Computed values

r2SCAN gives Fe2Pd6Al (Fmmm) a Vzz at the Fe nucleus of 2.66 ×10²¹ V/m², an asymmetry parameter η of the Fe EFG tensor of 0.20 and a Vzz at the Al nucleus of 0.02 ×10²¹ V/m².
r2SCAN predicts that Ca₂CuSn (No. 123) has a Vzz at the Ca nucleus of -0.85 ×10²¹ V/m², an asymmetry parameter η of the Ca EFG tensor of 0.00, an absolute value of eQV_zz/h at the calcium nucleus of 0.838 MHz, a highest ν_NQR(Ca) of 0.180 MHz, a Vzz at the Cu nucleus of 1.65 ×10²¹ V/m² and an asymmetry parameter η of the Cu EFG tensor of 0.00.
r2SCAN predicts that Y2Cu3ZnGa4 (P-4m2) has a Vzz at the Y nucleus of 3.92 ×10²¹ V/m², an asymmetry parameter η of the Y EFG tensor of 0.18, a Vzz at the Zn nucleus of -1.53 ×10²¹ V/m², an asymmetry parameter η of the Zn EFG tensor of 0.00, an absolute value of eQV_zz/h at the zinc nucleus of 4.51 MHz and a highest ν_NQR(Zn) of 1.35 MHz.
r2SCAN+U predicts that Li6FeV3(PO4)6 (P1) has a Vzz at the Fe nucleus of 2.54 ×10²¹ V/m² and an asymmetry parameter η of the Fe EFG tensor of 0.80.
r2SCAN predicts that Ge₃Ir₄RhY₂ (No. 115) has a Vzz at the Y nucleus of -2.78 ×10²¹ V/m², an asymmetry parameter η of the Y EFG tensor of 0.58 and an asymmetry parameter η of the Rh EFG tensor of 0.00.
r2SCAN+rVV10 gives Cu₂Se₄Ta (No. 111) a Vzz at the Cu nucleus of 1.31 ×10²¹ V/m², an asymmetry parameter η of the Cu EFG tensor of 0.24, an absolute value of eQV_zz/h at the copper nucleus of 6.97 MHz, a highest ν_NQR(Cu) of 3.52 MHz, a Vzz at the Ta nucleus of 14.5 ×10²¹ V/m² and an asymmetry parameter η of the Ta EFG tensor of 0.00.
r2SCAN predicts that CS₃Zr₃ (No. 11) has a Vzz at the C nucleus of 0.12 ×10²¹ V/m² and an asymmetry parameter η of the C EFG tensor of 0.35.
r2SCAN gives CdFIO₃ (No. 19) a Vzz at the Cd nucleus of -2.37 ×10²¹ V/m², an asymmetry parameter η of the Cd EFG tensor of 0.22, a Vzz at the I nucleus of -56.3 ×10²¹ V/m², an asymmetry parameter η of the I EFG tensor of 0.06, an absolute value of eQV_zz/h at the iodine nucleus of 937 MHz and a highest ν_NQR(I) of 281 MHz.
r2SCAN+rVV10 gives tin sesquiselenide (No. 164) a Vzz at the Sn nucleus of -0.75 ×10²¹ V/m² and an asymmetry parameter η of the Sn EFG tensor of 0.00.
r2SCAN+rVV10 gives Br₄SnSr (No. 12) a Vzz at the Sr nucleus of 2.59 ×10²¹ V/m², an asymmetry parameter η of the Sr EFG tensor of 0.12, an absolute value of eQV_zz/h at the strontium nucleus of 19.1 MHz, a highest ν_NQR(Sr) of 3.18 MHz, a Vzz at the Sn nucleus of 2.64 ×10²¹ V/m² and an asymmetry parameter η of the Sn EFG tensor of 0.30.
r2SCAN gives Na₂HPO₄·H₂O (No. 2) a Vzz at the P nucleus of 4.96 ×10²¹ V/m² and an asymmetry parameter η of the P EFG tensor of 0.33.
r2SCAN+rVV10 gives Br₅In₂RbSn (No. 36) a Vzz at the Rb nucleus of 5.84 ×10²¹ V/m², an asymmetry parameter η of the Rb EFG tensor of 0.88, an absolute value of eQV_zz/h at the rubidium nucleus of 18.9 MHz, a highest ν_NQR(Rb) of 10.6 MHz, a Vzz at the Sn nucleus of 1.68 ×10²¹ V/m² and an asymmetry parameter η of the Sn EFG tensor of 0.92.